DFT results

Calculations on hexagonal ScB₂ (11-20)/cubic FeS₂ (100) with r²SCAN+rVV10 with HSE06 band edges (remark: this method failed a lab check: a barrier's change between two metals on one substrate) yield an electron barrier of 0.313 eV and a hole barrier of 1.93 eV. With r2SCAN, we obtain for Fe6ZnGe6 in P6/mmm a net moment of 0.00 μB/atom. Calculations on TiMn2Fe in F-43m with r²SCAN + spin-orbit coupling yield an orbital moments (spins along a, Fe) of 0.017 μB. Calculations on LaTiSbO₆ in P312, trigonal (absolute temperature 600 K) with r2SCAN yield a cubic forces at classical thermal displacements percent of harmonic of 21, a four phonon percent of heat carrying phonons scattering of 9 and a tunnelling percent of conductivity of 17. Calculations on intermetallic LaMgCuAg in F-43m, cubic with r2SCAN yield a density of 6.29 g/cm³. With r²SCAN+rVV10, we obtain for the bismuth indium gallium sulfide BiIn₂GaS₆ in P2₁/m, monoclinic a mean electron mass of 0.51 m_e. Calculations on Mo2AlRh in I4/mmm with PBEsol yield a lowest optical phonon at the zone centre (negative if imaginary) of 148.0 cm⁻¹. Calculations on TaCo4Al5 in P4/mmm with vdW-DF2 yield a density of states within about 0.2 eV of the Fermi level of 0.550 states/eV per atom. With r2SCAN, we obtain for the chromium platinum boride Cr₃PtB₃ in Cmcm, orthorhombic a plasma frequency of 2.86 eV, a rms Fermi velocity of 3.15 ×10⁵ m/s, a resistivity times mean free path of 19.9 ×10⁻¹⁶ Ω m², a lowest plasma frequency of 1.34 eV, a highest plasma frequency of 4.17 eV and a resistivity times mean free path along best axis of 9.45 ×10⁻¹⁶ Ω m². Calculations on the barium lanthanum selenide Ba₂La₂Se₅ in Cmce, orthorhombic with r²SCAN+rVV10 yield a gap slope with pressure of -22.1 meV/GPa, a calculated gap slope with log volume of 1.15 eV, a calculated least direct gap slope with log volume of 1.00 eV and a hydrostatic bulk modulus of 52.3 GPa. Calculations on intermetallic Y₂Ir₂In in Immm, orthorhombic with optB86b-vdW (remark: doubtful: it includes the strain energy of another functional's geometry) yield an energy of formation of -0.78 eV/atom. With r²SCAN with HSE06 band edges, we obtain for Pm on Y's site in Y3ScO6 in Ia-3 (in the growth that favours it most) a formation energy with Fermi level at valence band top (charge 0) of 0.36 eV, a formation energy with Fermi level at valence band top (charge -1) of 5.40 eV and a formation energy with Fermi level at valence band top (charge -2) of 10.61 eV. With PET-OMat-S (machine-learned potential), we obtain for Mg4SSe3 in Pm-3m (-1.5% uniaxial strain along [001], other dimensions held) an energy relative to the unstrained cell of 1.758 meV/atom and a uniaxial stress, positive in tension of -1.923 GPa. Calculations on MgYScHfO6 in R3 (-2.4% biaxial strain in the (0001) plane) with PBEsol yield a lowest optical phonon at the zone centre (negative if imaginary) of 146.9 cm⁻¹, a mean electronic relative permittivity of 4.331, a long-wavelength refractive index (mean over directions) of 2.081 and a birefringence (extraordinary less ordinary index) of -0.023. With a photodiode's simulation (drift-diffusion, with G0W0's gap and AMSET on r²SCAN's bands), we obtain for the magnesium indium telluride MgIn₂Te₄ in I-4, tetragonal (wavelength: 430, thickness: 400, diameter: 20, bias: 0.8, gap: G0W0, bands: semilocal) a photodiode bandwidth of 37.09 GHz, a quantum efficiency at 430 nm of 100 %, a bandwidth-efficiency product of 37.09 GHz and a saturation current density of 6695.9 A/cm². With r2SCAN, we obtain for Y₈Si₅As in I-4, tetragonal an electrons per atom (filled shells, Y 4d) of 2.0, a band centre from the Fermi level (filled shells, Y 4d) of -2.49 eV, an electrons per atom (filled shells, Si 3p) of 3.2, a band centre from the Fermi level (filled shells, Si 3p) of -2.13 eV, an electrons per atom (filled shells, As 4s) of 1.5 and a band centre from the Fermi level (filled shells, As 4s) of -11.34 eV. With r²SCAN + spin-orbit coupling, we obtain for conduction electrons in Pb₂TeO₅ in C2/c, monoclinic a Seebeck coefficient at 300 K (doping 1e+18 per cm³) of -458 μV/K, a Seebeck coefficient at 300 K (doping 1e+19 per cm³) of -264 μV/K, a Seebeck coefficient at 300 K (doping 1e+20 per cm³) of -101 μV/K and a Seebeck coefficient at 300 K (doping 1e+21 per cm³) of -38 μV/K. With r2SCAN, we obtain for intermetallic Ca₂Au₃Sn in Fmmm, orthorhombic a wavelength (dip in reflectance) of 520 nm and a reflectance (dip in reflectance) of 45 %. With r²SCAN+rVV10, we obtain for an Ir (100) contact to 1L MoS₂ a unrelaxed work of separation of 1.87 J/m², a spacing of 2.22 Å, a work function of the contact of 5.76 eV and a change of vacuum level on adding the sheet of -0.760 eV. With r²SCAN+rVV10, we obtain for La3RhSe2 in I4/mmm a mean Bader charge (La) of 1.52 e, a mean Bader charge (Rh) of -1.75 e and a mean Bader charge (Se) of -1.41 e. With r²SCAN+rVV10, we obtain for intermetallic Ca₂AgZn₃ in Cm, monoclinic a density of 5.10 g/cm³, an energy above competing phases of 1 meV/atom, a cohesive energy of 2.40 eV/atom and a states at Fermi level of 0.54 per eV per atom. Calculations on intermetallic Ba₂Ag₅Zn₅ in Amm2, orthorhombic with r2SCAN yield an interband ε2 (0.5 eV) of 108, an interband ε2 (0.75 eV) of 64, an interband ε2 (1 eV) of 47, an interband ε2 (1.25 eV) of 30, an interband ε2 (1.5 eV) of 24 and an interband ε2 (2 eV) of 14. With HSE06, we obtain for the rubidium bismuth zinc bromide RbBiZn₂Br₈ in R-3, rhombohedral a calculated band gap of 3.59 eV. With r²SCAN+rVV10 and r²SCAN, we obtain for CaAu2SiTe4 in I222 a strongest infrared line of 329 cm-1, a strongest infrared line's intensity of 370 km/mol, a total infrared intensity of 1238 km/mol and a highest polar longitudinal frequency of 357 cm-1. With HSE06, we obtain for substitutional Si on the Ge site (Si_Ge) (site 1 of 2) in Al₂Ge₂O₇ in P2₁/m, monoclinic (substitution level 1/8) a lattice constant a of 4.826 Å, a lattice constant b of 6.887 Å, a lattice constant c of 7.571 Å, a mean distance from the doped site to its 4 nearest neighbours of 1.651 Å and a change in volume per atom of -0.918 %. Calculations on the rubidium beryllium indium iodide RbBeInI₄ in P2₁/m, monoclinic with r²SCAN+rVV10 yield a mean Bader charge (Rb) of 0.84 e, a mean Bader charge (Be) of 1.62 e, a mean Bader charge (In) of 0.67 e and a mean Bader charge (I) of -0.78 e. With r2SCAN, we obtain for AlCr5S8 in F-43m a bulk modulus of 95 GPa. With PBE0, we obtain for substitutional F on the O site paired with substitutional Zr on the Al site (F_O–Zr_Al) in corundum (Al₂O₃) a transition level above valence band (+2/+1) of 5.83 eV, a transition level above valence band (+1/0) of 6.88 eV, a transition level above valence band (0/-1) of 7.04 eV and a transition level above valence band (-1/-2) of 7.46 eV. Calculations on intermetallic MgFeRh₄Al₂ in P4/mmm, tetragonal with r2SCAN yield a permittivity at 633 nm (ε1) of 4.9 and a permittivity at 633 nm (ε2) of 24. Calculations on RbInNpCl6 in P42nm with r²SCAN+rVV10 shifted to the HSE06 gap yield a refractive index at 589 nm (across c) of 1.91 and a refractive index at 589 nm (along c) of 1.96. Calculations on intermetallic Sr₃Ca₃Zn₂ in Pmm2, orthorhombic with PET-OMat-S (machine-learned potential) yield a volume of 37.5 Å³/atom. Calculations on Mg2SnCdS4 in C2/m with PBEsol yield a volume of 19.7 Å³/atom.